Simulation summary

## cubic Ag₂O
r2SCAN with spin–orbit coupling results
remark: The undoped crystal's own electrons and holes change the coefficient by 10 μV/K or more up to 10¹⁹ per cm³ at 300 K, up to 10²⁰ at 600 K and up to 10²⁰ at 900 K, and the second set's often at heavier doping and lower temperature too. Those values, of which some even have their sign reversed, hang on the gap, and on giving electrons and holes the same relaxation time. r2SCAN usually makes a gap too narrow. HSE06 gives these bands a gap of 0.99 eV
undoped Seebeck coefficient (300 K): -65 μV/K
undoped Seebeck coefficient (600 K): -72 μV/K
undoped Seebeck coefficient (900 K): -63 μV/K

## SmBi [Fm-3m, cubic]
r2SCAN with spin–orbit coupling results
remark: The undoped crystal's own electrons and holes change the coefficient by 10 μV/K or more up to 10²¹ per cm³ at 300 K, up to 10²¹ at 600 K and up to 10²¹ at 900 K, and the second set's often at heavier doping and lower temperature too. Those values, of which some even have their sign reversed, hang on the overlap, and on giving electrons and holes the same relaxation time. r2SCAN can close a real gap. In the DFT code and without spin-orbit coupling, HSE06 gives these bands no gap
undoped Seebeck coefficient (300 K): -9 μV/K
undoped Seebeck coefficient (600 K): -17 μV/K
undoped Seebeck coefficient (900 K): -22 μV/K

## ScInTe₃ [Cmc2₁, orthorhombic]
r2SCAN with spin–orbit coupling results
remark: The undoped crystal's own electrons and holes change the coefficient by 10 μV/K or more up to 10¹⁸ per cm³ at 600 K and up to 10¹⁹ at 900 K, and the second set's often at heavier doping and lower temperature too. Those values hang on the gap, and on giving electrons and holes the same relaxation time. r2SCAN usually makes a gap too narrow. HSE06 gives these bands a gap of 0.86 eV
undoped Seebeck coefficient (300 K): 73 μV/K
undoped Seebeck coefficient (600 K): 0 μV/K
undoped Seebeck coefficient (900 K): 1 μV/K

## BeAs2 [P21/c]
HSE06 with spin–orbit coupling results
undoped Seebeck coefficient (best conducting, 900 K): -28 μV/K
undoped Seebeck coefficient (second, 900 K): 332 μV/K
undoped Seebeck coefficient (third, 900 K): -285 μV/K